- GaMn₁₂Sc₂Ge₁₁ in P-6m2: PBE magnetic moment 23.04 μB per formula unit
- Al₂Pd in Fm-3m: r²SCAN magnetic moment 0.00 μB per formula unit
- AlHg₃OF₇ in P3m1: r²SCAN+D4 magnetic moment 0.00 μB per formula unit
- AuSrO₂I in Cmcm: HSE06 magnetic moment 0.00 μB per formula unit
- TaUO₅F in P-1: r²SCAN+rVV10 magnetic moment 0.00 μB per formula unit
- Ca5VP4 in Pmc21: r²SCAN magnetic moment 0.00 μB per formula unit
- BaSb₂F₁₂ in P-1: r²SCAN+rVV10 magnetic moment 0.00 μB per formula unit
- BaVO(H₂PO₄)(PO₄)·H₂O in P2₁/c: r²SCAN+U (remark: the magnetic order is undecided) magnetic moment 1.00 μB per formula unit